HfZr2Ni [Cmcm, #63] was studied in PBEsol+DMFT at 600 K with a fixed double counting, where its percentage of magnetic-ion-derived states at the poorer edge of the DMFT gap Eg, reported as 0 if Eg is zero or set by a wide band equals 0.00 % and its electronic heat capacity coefficient by DMFT equals 11.36 mJ/(mol K²).